Calculated properties

- MgMo2O2(PO4)2 [No. 1]: r2SCAN+U field gradient Vzz (Mg) 1.95 ×10²¹ V/m², field gradient's asymmetry (Mg) 0.80, quadrupole coupling size (Mg) 9.40 MHz, highest NQR line (Mg) 2.57 MHz
- copper tin oxide Cu3Sn4O12 [No. 204]: r²SCAN (remark: In frozen waves, with the same functional and other k-points, the mode nearest to the one at 72i cm⁻¹ lies at 93, so that frequency is doubtful) bulk modulus 204 GPa
- zinc-blende CuCl [F-43m]: PBE+D3 elastic constant C33 63.5 GPa, elastic constant C44 12.6 GPa, elastic constant C66 12.6 GPa [observed: C44 = 14.5 GPa (sphalerite, 300 K)]
- I41/a CaWO4(001) on Pmc21 AlGaN2(100) [wurtzite (11-20)]: r2SCAN+rVV10 with HSE06 band edges valence offset (film less substrate) -1.65 eV, conduction offset (film less substrate) -0.461 eV
- lithium germanide Li7Ge2 [No. 65], (100) slab, terminated by 2 Li, with Li3Ge beneath: r²SCAN surface energy 0.58 J/m²
- SrRuSi [P4/nmm], 99Ru Mössbauer spectrum: r²SCAN isomer shift against Ru metal (Ru) -0.34 mm/s, quadrupole coupling (Ru) 0.76 mm/s, field gradient Vzz (Ru) 9.82 ×10²¹ V/m², field gradient's asymmetry (Ru) 0.00
- Cd3Pb4S3Se4 [No. 160], in the unit cell of Mg3Pb4S3Se4: PBEsol mean distance to the nearest neighbour 2.832 Å, mean distance from the Cd site to its 6 nearest neighbours 2.752 Å
- L12 YIn3, (111) slab: LDA surface energy 0.85 J/m²
- R-3m Ca2AsI(10-14) on P4mm PbTiO3(100): r2SCAN+rVV10 with HSE06 band edges valence offset (film less substrate) 2.40 eV, conduction offset (film less substrate) 1.65 eV
- tantalum vanadium germanide TaV2Ge2 [No. 127], uniaxial [100] strain of +2%: LAK calculated band gap 0.00 eV
- La2Pd3Zn6 intermetallic [No. 189]: PBEsol (remark: without LO-TO splitting) top optical phonon 222 cm⁻¹
- copper hafnium sulfide Cu2HfS3 [No. 11]: HSE06 calculated band gap 1.29 eV